Simulation summary

When rhombohedral GdIn17SiSe8S9 in R3m, #160 is calculated with r2SCAN+rVV10 (remark: the magnetic order is undecided), the net magnetic moment is 7.00 μB/formula unit.
We ran PBE on Mg2Ag in P-62m and found that its magnetic moment per formula unit is 0.00 μB.
We ran r2SCAN+rVV10 on Hf4In2C3Bi2 in P-3m1 and found that its net magnetic moment is 0.00 μB/formula unit.
When tetragonal Fe4S3 in I4/mmm, #139 is calculated with r2SCAN+rVV10, the total spin moment is 0.00 μB per formula unit.
When AlNi5 in Cmmm is calculated with HSE06, the net moment per formula unit is 2.98 μB.
We ran r2SCAN+U on orthorhombic Ag2PuCl6 in Pnnm, #58 and found that its total magnetic moment per formula unit is 4.00 μB.
We ran AM05 on Fe3Au8 in C2/m (remark: another spin order may be lower) and found that its net moment is 9.65 μB per formula unit.
We ran r²SCAN on EuGe2-type SrGe2 and found that its total spin moment per formula unit is 0.00 μB.
We ran r²SCAN on orthorhombic Zr3Ru2OsB3 in Amm2, #38 and found that its net moment is 0.00 μB/formula unit.
When tetragonal NbV3O10 in I4/mmm, #139 is calculated with r2SCAN+rVV10, the magnetic moment is 0.00 μB/formula unit.
When PbMnBr2I2 in C2/m is calculated with r2SCAN+rVV10 (remark: another spin order may be lower), the magnetic moment per formula unit is 5.00 μB.
When tetragonal VMn5Co4 in P4/mmm, #123 is calculated with PBEsol (remark: doubtful; another spin order may be lower), the total spin moment per formula unit is 16.02 μB.
We ran r²SCAN on LiRaH3 in Pm-3m and found that its net moment is 0.00 μB/formula unit.
When Ag3BiTe4 in I-42m is calculated with r2SCAN+rVV10, the net moment is 0.00 μB per formula unit.
We ran vdW-DF3-opt2 on trigonal Pt4TeSe4 in P-3m1, #164 and found that its net moment is 0.00 μB per formula unit.
When triclinic VW7(P2O7)8 in P-1, #2 is calculated with r2SCAN+U (remark: the magnetic order is undecided), the magnetic moment is 7.00 μB/formula unit.
We ran PBEsol on TiFe3Al2 in P4/mmm (remark: another spin order may be lower) and found that its total magnetic moment is 1.35 μB/formula unit.
We ran r²SCAN on orthorhombic SmTaO4 in Cmc21, #36 (remark: 4f moments left out) and found that its magnetic moment per formula unit is 0.00 μB.
When hexagonal K3Au4Te4 in P-6m2, #187 is calculated with r²SCAN, the net moment per formula unit is 0.00 μB.
When cubic ScCu4Hg in F-43m, #216 is calculated with r²SCAN, the net magnetic moment is 0.00 μB per formula unit.
We ran r2SCAN+U on rhombohedral CdNi3XeO8 in R-3m, #166 and found that its total magnetic moment is 0.00 μB/formula unit.
We ran r2SCANh on double perovskite LiLa2SbO6 and found that its total magnetic moment is 0.00 μB per formula unit.
We ran r²SCAN on tetragonal NiZr2N2 in I4/mmm, #139 (remark: the magnetic order is undecided) and found that its magnetic moment is 0.12 μB/formula unit.
When tetragonal BaCaS2 in P4/n, #85 is calculated with r²SCAN, the total magnetic moment is 0.00 μB per formula unit.
When orthorhombic IrCoNi2Al4 in Pmmm, #47 is calculated with r²SCAN (remark: another spin order may be lower), the total magnetic moment per formula unit is 1.59 μB.
We ran r²SCAN on ZrTi3Mo2Fe12 in P-62m and found that its total magnetic moment per formula unit is 25.77 μB.
We ran PBE+U on monoclinic Ag3NiB2O6 in P21/c, #14 (remark: another spin order may be lower) and found that its magnetic moment is 2.02 μB per formula unit.
When hexagonal HfTa2ZnC2 in P63/mmc, #194 is calculated with r²SCAN, the total magnetic moment is 0.00 μB/formula unit.
When triclinic Ni2MoO5 in P1, #1 is calculated with r2SCAN+U (remark: the magnetic order is undecided), the total spin moment per formula unit is 1.50 μB.
We ran r2SCAN+U+rVV10 on cubic K2CoCl6 in Fm-3m, #225 and found that its total spin moment per formula unit is 0.00 μB.
We ran r²SCAN on tetragonal CaWO4 in I41/a, #88 and found that its net magnetic moment per formula unit is 0.00 μB.
We ran PBE0 on tetragonal URu2Si2 in I4/mmm, #139 and found that its total spin moment per formula unit is 2.66 μB.